{"formula": "ZrTi2S6", "sg": "P-31m", "xc": "optB86b-vdW", "unit cell volume (9 atoms) [Å³]": 180.7, "volume per atom [Å³]": 20.08}
{"formula": "Mg2CeLa", "sg": "Fm-3m", "xc": "GGA-PBEsol", "unit cell volume (Z = 4) [Å³]": 456.0}
{"formula": "Cd₂SnGeO₆", "sg": "R3, No. 146", "xc": "GGA-PBE", "unit cell volume (hexagonal axes) [Å³]": 356.2, "number of formula units Z": 3}
{"formula": "Fe2CoCu", "sg": "P2/m", "xc": "GGA-PBE", "unit cell volume [Å³]": 46.37, "number of atoms in the cell": 4, "volume per atom [Å³]": 11.59}
{"formula": "Cs2ZnSn", "sg": "Cmcm", "xc": "r2SCAN meta-GGA", "unit cell volume [Å³]": 706.1, "number of formula units Z": 4, "volume per atom [Å³]": 44.13}
{"formula": "RbFeO₂", "sg": "P4₁2₁2, No. 92", "xc": "r2SCAN+U", "unit cell volume (Z = 4) [Å³]": 277.3}
{"formula": "cubic CdF₂", "xc": "r2SCAN+rVV10", "unit cell volume [Å³]": 154.4, "number of atoms in the cell": 12}
{"formula": "CaLaAsSe", "sg": "R3m, No. 160", "xc": "HSE06 hybrid DFT", "unit cell volume (hexagonal axes) [Å³]": 339.8, "number of atoms in the cell": 12}
{"formula": "LiMnSb₃O₁₀", "sg": "P4₂nm, No. 102", "xc": "r2SCAN+U", "unit cell volume [Å³]": 322.5, "number of atoms in the cell": 30, "volume per atom [Å³]": 10.75}
{"formula": "Cu₃TaSe₂S₂", "sg": "F4̄3m, No. 216", "xc": "r2SCAN meta-GGA", "unit cell volume [Å³]": 1389, "number of formula units Z": 8}
{"formula": "Bi2S3", "sg": "P21/m", "xc": "r2SCAN meta-GGA", "unit cell volume (Z = 2) [Å³]": 267.3}
{"formula": "LaCuAuGe2", "sg": "I-4m2", "xc": "r2SCAN meta-GGA", "unit cell volume [Å³]": 195.3, "number of formula units Z": 2}
{"formula": "AuAlS₂", "sg": "P3m1, No. 156", "xc": "HSE06 hybrid DFT", "unit cell volume [Å³]": 72.56, "number of atoms in the cell": 4}
{"formula": "Li₂HfN₂", "sg": "P3̄m1, No. 164", "xc": "MACE-MPA-0 (machine-learned potential)", "unit cell volume (5 atoms) [Å³]": 49.97, "volume per atom [Å³]": 9.993}
{"formula": "Hf₃InN", "sg": "Cmcm, No. 63", "xc": "r2SCAN+rVV10", "unit cell volume [Å³]": 350.4, "number of formula units Z": 4, "volume per atom [Å³]": 17.52}
{"formula": "VFeIr₂", "sg": "Pmmm, No. 47", "xc": "SevenNet-0 (machine-learned potential)", "unit cell volume (Z = 1) [Å³]": 54.36}
{"formula": "Zr2VCo3", "sg": "P63/mmc", "xc": "SevenNet-l3i5 (machine-learned potential)", "unit cell volume [Å³]": 172.4, "number of formula units Z": 2, "volume per atom [Å³]": 14.36}
{"formula": "NaKSe", "sg": "P4/nmm, No. 129", "xc": "HSE06 hybrid DFT", "unit cell volume (Z = 2) [Å³]": 187.6}
{"formula": "SrRu₂", "sg": "Fd3̄m, No. 227", "xc": "r2SCAN meta-GGA", "unit cell volume [Å³]": 465.6, "number of formula units Z": 8}
{"formula": "ordered CdS₀.₅Te₀.₅", "sg": "P3m1, No. 156", "xc": "Stillinger-Weber (force field)", "unit cell volume [Å³]": 116.5, "number of atoms in the cell": 4}
{"formula": "Cd₂Sn₃O₈", "sg": "C2/m, No. 12", "xc": "r2SCAN meta-GGA", "unit cell volume [Å³]": 353.1, "number of formula units Z": 2}
{"formula": "CoNiAl2", "sg": "Fm-3m", "xc": "PET-OMat-S (machine-learned potential)", "unit cell volume [Å³]": 189.9, "number of atoms in the cell": 16}
{"formula": "SrLaVO₄", "sg": "I4mm, No. 107", "xc": "r2SCAN meta-GGA", "unit cell volume (14 atoms) [Å³]": 188.2, "volume per atom [Å³]": 13.45}
{"formula": "Sc₂SN", "sg": "P4/mmm, No. 123", "xc": "DFT-LDA", "unit cell volume (4 atoms) [Å³]": 55.22}
{"formula": "ordered Nb₀.₅Ta₀.₅Mo₂", "sg": "Cmm2, No. 35", "xc": "HSE06 hybrid DFT", "unit cell volume [Å³]": 193.7, "number of atoms in the cell": 12}
{"formula": "LaYAl₂O₆", "sg": "P3̄m1, No. 164", "xc": "GGA-PBEsol", "unit cell volume (Z = 1) [Å³]": 125.0, "volume per atom [Å³]": 12.50}
{"formula": "NbMn₄Co", "sg": "F4̄3m, No. 216", "xc": "GAM", "remark": "doubtful", "unit cell volume [Å³]": 320.7, "number of atoms in the cell": 24}
{"formula": "USiS", "sg": "P4/nmm, No. 129", "xc": "r2SCAN meta-GGA", "unit cell volume [Å³]": 121.7, "number of formula units Z": 2, "volume per atom [Å³]": 20.28}
{"formula": "HgZnS₂", "sg": "R3m, No. 160", "xc": "SevenNet-0 (machine-learned potential)", "unit cell volume (hexagonal axes) [Å³]": 281.7, "number of formula units Z": 3}
{"formula": "WPt2", "sg": "I4/mmm", "xc": "HSE06 hybrid DFT", "unit cell volume [Å³]": 91.98, "number of formula units Z": 2}
{"formula": "CaRe₂O₈", "sg": "P3̄m1, No. 164", "xc": "r2SCAN+rVV10", "unit cell volume (Z = 1) [Å³]": 169.8}
{"formula": "LiAg₃Cl₂Br₂", "sg": "P4mm, No. 99", "xc": "PET-OMAD-S (machine-learned potential)", "unit cell volume [Å³]": 169.4, "number of formula units Z": 1}